DFT results

r2SCAN+rVV10 predicts that La4As2TeSe (P2/m) (remark: metallic, and in good metals electrons carry most of the heat) has a bulk over shear modulus of 1.79, a longitudinal sound speed of 4.38 km/s, a transverse sound speed of 2.48 km/s, a mean sound speed of 2.76 km/s, a Debye temperature of 264 K and a minimum lattice thermal conductivity of 0.54 W/(m K). r2SCAN+rVV10 gives monolayer arsenene contacted by Sb(011̄2) a unrelaxed work of separation of 0.357 J/m², a work function of the contact of 4.207 eV and a change of vacuum level on adding the sheet of 0.086 eV. r2SCAN+U gives BaMg₄Mn₆O₁₅ (Im3̄m, No. 229) a states at the Fermi level of 0.061 per eV per atom. PBEsol gives Ga₂Al₂N₃As (P3m1, No. 156) (under an applied pressure of 5 GPa) a volume of 12.7 Å³/atom. r2SCAN+rVV10 gives V₂TeSe₃ (Pm, No. 6) an exfoliation energy of 23.4 meV/Å², an exfoliation energy of 83 meV/atom, a layer states at Fermi level of 0.28 per eV per atom, a layer step in vacuum level of 0.27 eV and a layer net moment of 2.62 μB per formula unit. r2SCAN+rVV10 predicts that Sr₃Ca₃TiS₈ (R3̄m, No. 166) (for T = 600 K) has a frequency below which heat is carried in 100 nm grains (50%) of 58 cm-1 and a frequency below which heat is carried in 100 nm grains (90%) of 157 cm-1. HSE06 predicts that Vac_Se in Zn₃TeSe₂ (Cc, No. 9) (4a (0.39, 0.42, 0.13)) (remark: further charges may be stable) has a transition level above valence band (+2/0) of 1.06 eV and a transition level below conduction band (+2/0) of 1.21 eV. r2SCAN with HSE06 band edges gives Nᵢ in BeGeN₂ (I4̄2d, No. 122) a transition level above valence band (+2/+1) of 0.60 eV, a transition level below conduction band (+2/+1) of 3.86 eV, a transition level above valence band (+1/0) of 2.14 eV, a transition level below conduction band (+1/0) of 2.32 eV, a transition level above valence band (0/-1) of 2.91 eV and a transition level below conduction band (0/-1) of 1.55 eV. r2SCAN with HSE06 band edges gives Y_In in YIn₃S₆ (P2₁/m, No. 11) (Wyck. 2e, frac. coords 0.98 0.25 0.7, defect's lowest-energy growth limit) a formation energy with Fermi level at valence band top (charge +2) of 0.06 eV, a formation energy with Fermi level at valence band top (charge +1) of -0.02 eV and a formation energy with Fermi level at valence band top (charge 0) of 0.04 eV. r2SCAN gives low-BaSi₂O₅ a mean electron mass of 0.49 m_e. r2SCAN with HSE06 band edges predicts that Ni on Al's site in La3BeAlS7 (P63) has a unpaired electrons (charge +1) of 0.00, a unpaired electrons (charge 0) of 1, a unpaired electrons (charge -1) of 2 and a unpaired electrons (charge -3) of 0.00. r2SCAN predicts that ThOS (P4/nmm) has a mean Bader charge (Th) of 2.61 e, a mean Bader charge (O) of -1.36 e and a mean Bader charge (S) of -1.25 e. PBEsol gives CdAs₂ (I4₁22, No. 98) (uniaxially strained by -2.4% along [110]) a lowest optical phonon at the zone centre (negative if imaginary) of 48.38 cm⁻¹, a mean lattice thermal conductivity at 300 K of 3.035 W/(m K), a lattice thermal conductivity across the c axis at 300 K of 2.195 W/(m K), a lattice thermal conductivity along the c axis at 300 K of 4.713 W/(m K) and a mean lattice thermal conductivity at 300 K with a single isotope of each element of 3.051 W/(m K). r2SCAN predicts that Y5Sn13 (Immm) has a resistivity times mean free path along worst axis of 70.5 ×10⁻¹⁶ Ω m². LDA gives MgIr2In (Fm-3m) a density of states within about 0.2 eV of the Fermi level of 0.293 states/eV per atom, a mean Fermi velocity of 8.785 10⁵ m/s, a shear modulus (Hill average) of 91.75 GPa, a Young's modulus (Hill average) of 238.6 GPa, an elastic constant C11 of 279.9 GPa and an elastic constant C12 of 158.3 GPa. r2SCAN gives V₂RhPd₆ (C2/m, No. 12) a shear modulus of 81.3 GPa, a Young's modulus of 213 GPa, a Poisson ratio of 0.31, a density of 10.8 g/cm³, a hydrostatic bulk modulus of 185 GPa and a universal anisotropy index of 0.77.